First-principles data

At the r2SCAN+rVV10 level, GeAs4Se [P3m1] shows a unit cell volume of 135.9 Å³ and a number of atoms in the cell of 6.

According to DFT (r2SCAN), AuTaN2 [R-3m] has a unit cell volume (hexagonal axes, 12 atoms) of 160.8 Å³ and a volume per atom of 13.40 Å³.

At the hybrid DFT (HSE06) level, Ti2AlAg [P4/mmm] shows a unit cell volume (Z = 1) of 65.58 Å³.

At the GFN1-xTB (tight binding) level, In3Ga3Al2N8 [P3m1] shows a unit cell volume of 230.0 Å³ and a number of formula units Z of 1.

At the MS2 level, Na4HI3 [Pm-3m] shows a unit cell volume of 246.3 Å³, a number of formula units Z of 1 and a volume per atom of 30.78 Å³.

According to SevenNet-0 (machine-learned potential), Mg2ZrTiO6 [P4/mmm] has a unit cell volume (10 atoms) of 128.2 Å³ and a volume per atom of 12.82 Å³.

At the DFT (LDA) level, HfWN2 [P-6m2] shows a unit cell volume of 42.15 Å³ and a number of formula units Z of 1.

According to SevenNet-0 (machine-learned potential), ScTlS2 [P63/mmc] has a unit cell volume (8 atoms) of 187.6 Å³.

At the DFT (r2SCAN) level, Ba7Cu3H17 [P63mc] shows a unit cell volume of 895.3 Å³ and a number of atoms in the cell of 54.

At the DFT (r2SCAN) level, Dy2MgGe2 [P4/mbm] shows a unit cell volume of 221.3 Å³ and a number of atoms in the cell of 10.

According to DFT (r2SCAN), BeCdSe2 [Pna21] has a unit cell volume of 355.7 Å³ and a number of formula units Z of 4.

According to DFT (LDA), InSb-I has a unit cell volume (Z = 4) of 265.4 Å³.